DFT results

Crystal	Symmetry	Case	Functional	Remark	Result
Mn2Mo2Cr3Ru	Pmmm	-	DFT-PBEsol	doubtful	DOS within ~0.2 eV of E_F 1.049 states/eV per atom; spin polarisation near the Fermi level 45.72 %; G_VRH 107.0 GPa; Hill Young's modulus E_H 272.7 GPa; largest atomic spin magnetic moment 2.823 μB; Poisson's ratio (Voigt–Reuss–Hill average) 0.274
orthorhombic ScMgGaSn	Pmmm	-	DFT-r2SCAN	-	average Bader volume of Sc 12.9 Å^3; average Bader volume of Mg 7.0 Å^3; average Bader volume of Ga 27.2 Å^3; average Bader volume of Sn 33.9 Å^3
orthorhombic H2S	Pbcm	-	r²SCAN+rVV10	-	c_v at 298 K 1.32 kJ/(kg K)
TlFeCl3	C2/c	-	r²SCAN+U+rVV10	-	first-neighbor distance r(Fe–Cl) 2.42 Å; first-neighbor distance r(Tl–Cl) 3.30 Å
Mo8FeW	P-1	-	DFT-PBEsol	not the ground state	lowest optical-branch frequency at the BZ center (negative for an imaginary mode) 133.0 cm^-1
tetragonal BeZnGe2As4	I-42m	vacancy on the Ge sublattice (VGe), in the growth regime where the defect forms most readily	r²SCAN with HSE06 band edges	-	midgap formation energy 1.65 eV
monoclinic Al2CrO5	C2/c	-	r²SCAN+U	-	avg. Bader charge (Al) 2.59 e; avg. Bader charge (Cr) 2.10 e; avg. Bader charge (O) -1.46 e
Cs2SiH6	Fm-3m	-2% uniaxial strain along [001]	MS2	-	volume per atom 16.8 Å³/atom
triclinic CaFeV(P2O7)2	P1	-	r²SCAN+U	-	N_v at room temperature 5.9e+20 cm^-3; spacing between the uppermost valence band and the next one of like spin 0.14 eV; depth of the opposite-spin valence-band top below the VBM 1.62 eV
trigonal NaBe2In3F8	P-3m1	-	DFT-r2SCAN	-	basal-plane hole effective mass 2.4 mₑ; c-axis hole mass m_h,c 12 mₑ
Cs2RbInBi2	Ibam	-	DFT-HSE06	-	theoretical bandgap energy 0.75 eV
triclinic Li2Mo3Se3S	P1	-	r²SCAN+rVV10	-	rigidity modulus 28 GPa; Young modulus 73 GPa
tetragonal Ba2HfO4	I4/mmm	300 K	DFT-r2SCAN	-	3rd-order/2nd-order force ratio in percent for thermal displacements with classical statistics 15; 4ph percentage of the scattering rate of heat-carrying modes 13; wave-like tunneling share of κ_L in percent 6
orthorhombic Ag4SnSe4	Cmcm	-	r²SCAN+rVV10	-	Ag-4d N(E_F) per eV per Ag atom 0.005; Sn-5s N(E_F) per eV per Sn atom 0.00; Sn-5p N(E_F) per eV per Sn atom 0.001; Se-4p N(E_F) per eV per Se atom 0.016
orthorhombic NaAu2As	Cmcm	-	PET-MAD-S 1.6+D3(BJ) (machine-learned potential)	-	G_VRH 12.27 GPa; Hill Young's modulus E_H 33.47 GPa; Poisson's ratio (Voigt–Reuss–Hill average) 0.364; longitudinal acoustic velocity (polycrystalline average) 2.466 km s⁻¹; isotropic aggregate V_S 1.141 km s⁻¹; Debye temperature (elastic) 137.3 K
triclinic Cu4NiSi2S7	P1	600 K	DFT-r2SCAN	-	κ_ph ∥ a 2.5 W m⁻¹ K⁻¹; b-axis lattice thermal conductivity 2.3 W m⁻¹ K⁻¹; κ_ph ∥ c 2.4 W m⁻¹ K⁻¹
tetragonal GdLuV2O8	I-4m2	-	DFT-r2SCAN	-	volume per atom 13.2 Å³/atom
orthorhombic NaCuZrSe3	Cmcm	spin-restricted	DFT-r2SCAN	-	mass density 5.20 g/cm³; cohesive energy (E_coh) 4.29 eV atom⁻¹
monoclinic Sr2Ag2RuO6	C2/m	-	DFT-r2SCAN	-	g(E_F) 0.47 per eV per atom
tetragonal Ti5CoGa4	P4/mmm	-	r²SCAN with spin–orbit coupling	-	m_L(Co) with spins along the c direction 0.039 μB
orthorhombic FrPdH2	Cmcm	-	PBEsol+SOC	doubtful: it includes the strain energy of another functional's geometry	formation energy -0.28 eV atom⁻¹
monoclinic PbHg4S3Se2	C2/m	-	DFT-HSE06	-	theoretical bandgap energy 0.00 eV
lacunar spinel AlV4S8	F-43m	-	DFT-PBEsol	-	volume per atom 16.5 Å³/atom
maricite NaNiPO4	Pnma	-	DFT-HSE06	-	theoretical lowest direct bandgap 5.04 eV